DFT results

Calculations on elpasolite cesium silver antimony chloride (-3% uniaxial strain along [001]) with PBE+D3 yield a theoretical band gap of 1.23 eV.

Calculations on ordered K$_{0.5}$Na$_{0.5}$NbO$_{3}$ (space group Imm2, no. 44) with DFT-r2SCAN yield a formation energy of -2.75 eV/atom.

With DD-RSH-CAM with spin-orbit coupling, we obtain for CaPb$_{2}$Cl$_{6}$ (space group Immm, no. 71) a theoretical band gap of 5.09 eV.

Calculations on Ti4CN2 (space group I4/mmm) (on the lattice of Hf4CN2) with DFT-PBEsol yield a density of states within about 0.2 eV of the Fermi level of 0.731 states/eV per atom.

Calculations on sodium bifluoride (space group I4/mcm, no. 140) with AFQMC on cohesion (against r²SCAN) yield a correction by AFQMC to the cohesive energy of 0.00 eV per atom.

Calculations on Y$_{5}$I$_{8}$ (space group C2/m, no. 12) with r²SCAN+rVV10 yield a density of 5.04 g/cm³, an energy above competing phases of 56 meV/atom, a cohesive energy of 3.89 eV/atom and a states at Fermi level of 0.30 per eV per atom.

With GLLB-SC, we obtain for cubic potassium bismuthide (at 1 GPa) an electron effective mass of 0.17 m_e.

Calculations on Rb$_{2}$KMnF$_{6}$ (space group I4/mmm, no. 139) with r²SCAN+U yield a formation energy of -3.00 eV/atom.

Calculations on lithium cyanate (space group R3m, no. 160) with HSE06+D3 yield a formation energy of -1.03 eV/atom.

Calculations on Na6Pd2As (space group P-62m) with r²SCAN, from the optical spectrum yield a plasma energy of the free electrons of 4.29 eV.

Calculations on SnSiO4 (space group I41md) with DFT-r2SCAN yield a hole mass (harmonic mean over directions) of 1.405 m_e.

Calculations on Cs$_{5}$MnS$_{4}$ (space group I-4, no. 82) with DFT-PBE yield a density of 3.55 g/cm³, an energy above competing phases of 48 meV/atom and a cohesive energy of 2.94 eV/atom.

With r²SCAN+U, we obtain for GdAlWO6 (space group P312) (remark: the magnetic order is undecided) a magnetic moment of 0.78 μB/atom.

Calculations on NaLi$_{2}$AlF$_{6}$ (space group Iba2, no. 45) with PBE0 yield a magnetic moment of 0.00 μB/atom.

Calculations on Ca2Sn3O8 (space group C2/m) with DFT-r2SCAN yield a magnetic moment of 0.00 μB/atom.

With DFT-r2SCAN, we obtain for Pt2SeS (space group P-4m2) a magnetic moment of 0.00 μB/atom.